Calculated properties

Q: What does r²SCAN give for Sr5NpN5 (C2, #5)?
A: The electron count per formula unit in the interstitial region is 0.39.

Q: What does r²SCAN give for Ho4RhCd (F-43m, #216)?
A: The electron count per formula unit in the interstitial region is 0.04.

Q: What does r²SCAN give for Sc8Zr (Fmm2, #42)?
A: The electron count per formula unit in the interstitial region is 0.29.

Task: estimate the r²SCAN result for Zr3OsCu (Cmcm, #63).
Answer: electron count per formula unit in the interstitial region 0.16

Task: estimate the r2SCAN+rVV10 result for BaSrNi (C2/m, #12).
Answer: electron count per formula unit in the interstitial region 0.03

Task: estimate the r²SCAN result for Sc12GaAl3 (P4/mmm, #123).
Answer: electron count per formula unit in the interstitial region 1.62

Task: estimate the r²SCAN result for Mg6GaBi (Amm2).
Answer: electron count per formula unit in the interstitial region 2.11

Task: estimate the r²SCAN result for Sc4AgIn (C2/m).
Answer: electron count per formula unit in the interstitial region 0.21